First-principles data

crystal	symmetry	method	mean refractive index change per unit pressure [10⁻³ per GPa]	largest stress-optical coefficient [per TPa]	max. AOFM for longitudinal acoustic waves [10⁻¹⁵ s³/kg]	largest Brillouin scattering figure of merit n⁷p²/ρv [10⁻⁹ m² s/kg]
sodium bismuthate(V)	#62	r2SCAN+rVV10	-17.01	6.80	23.39	1444.8